Calculated properties

Sr$_{4}$Ba [C2/m] by r²SCAN -> cell volume V 582.3 Å³, number of formula units Z 2, volume per atom 58.23 Å³
AlAuGeSe$_{4}$ [Pc] by r²SCAN -> cell volume V (Z = 2) 363.7 Å³
NbIr3 [Pm-3m] by r²SCAN -> cell volume V (4 atoms) 59.29 Å³
GaFeRu$_{2}$ [Fm$\bar{3}$m] by r²SCAN -> cell volume V 210.9 Å³, number of formula units Z 4
Ga$_{4}$CuRu$_{3}$ [R$\bar{3}$m] by SevenNet-l3i5 (machine-learned potential) -> cell volume V (hexagonal axes) 334.1 Å³, number of atoms in the cell 24
BeBaK$_{2}$I$_{6}$ [Cmc2$_{1}$] by r²SCAN -> cell volume V (Z = 4) 1780 Å³
ZrHf$_{2}$Sc$_{6}$ [Amm2] by PBEsol -> cell volume V (Z = 4) 821.9 Å³, volume per atom 22.83 Å³
FeK$_{2}$RbF$_{6}$ [Fm$\bar{3}$m] by r2SCAN+U -> cell volume V 737.2 Å³, number of formula units Z 4